DFT results

Calculations on Sn3PdLa (I4mm) with r2SCAN meta-GGA yield a bulk elastic modulus of 74 GPa.
Calculations on La2CCl2 (P-3m1) with rVV10 yield a c13 of 18.89 GPa, a c33 of 38.16 GPa and a c44 of 12.51 GPa.
Calculations on Bi3La7N2 (I4/mmm) with r2SCAN+rVV10 yield a volume-normalised absorption cross-section of a small spherical particle in water over 400–700 nm of 14 μm²/μm³ and a volume-normalised absorption cross-section of a small spherical particle in water over 700–1350 nm of 13 μm²/μm³.
Calculations on FeCo2NiN (P4/mmm) (on the lattice of FeCo2PdN) with r2SCAN meta-GGA yield a softest optical mode frequency at q = 0 (negative if unstable) of 113.9 cm^-1.
With r2SCAN+rVV10, we obtain for MgBF5 (C2/c) an average volume per atom of 11.2 Å^3/atom.
With r2SCAN meta-GGA, we obtain for the (10-10) surface of Hf2GaC (P63/mmc) (ending in Ga (out of Hf2Ga) over 2 Hf (out of Hf2Ga) and 2 C) an outward displacement of the outermost Ga atoms relative to the slab centre of -0.44 Å.
With HSE06 hybrid DFT, we obtain for SrAuSi (P63/mmc) a formation energy per atom of -0.61 eV/atom.
Calculations on CrSe2O6 (P21/c) with r2SCAN+U shifted to the HSE06 gap yield a calculated offset of the absorption onset above the band gap of 0.09 eV, an energy at which direct absorption first reaches 10 per micrometre of 2.17 eV, a direct contribution to the absorption coefficient at 589 nm of 6.4 per μm and an ideal PCE at 0.5 μm absorber thickness (direct transitions only) of 21.1 %.
With DFT (PBEsol), we obtain for NbIrCo2 (P4/mmm) (+1.6% biaxial strain in the (110) plane, other dimensions held) a softest optical mode frequency at q = 0 (negative if unstable) of 139.0 cm^-1, a λe-ph of 0.248 and an electronic mean free path at T = 300 K of 9.017 nm.
Calculations on Mg4CaBa5 (P4/mmm) with r2SCAN meta-GGA yield a minimum Ba–Mg interatomic distance of 3.76 Å and a minimum Ba–Ca interatomic distance of 4.25 Å.
Calculations on C12H8CoN8 (P-1) with r2SCAN+rVV10 yield an EFG Vzz (Co) of 11.5 ×10²¹ V/m², an asymmetry parameter of the electric field gradient at Co of 0.14, an unsigned quadrupole coupling constant (QCC) of Co of 117 MHz and a max. NQR freq. (Co) of 24.9 MHz.
With r2SCAN+U, we obtain for CoRb2O3 (Cmce) a formation energy per atom of -1.40 eV/atom.